Calculated properties

Within HSE06, CdHgSTe (space group Pm) is found to have a volume of the unit cell of 242.8 Å³ and a number of formula units Z of 2.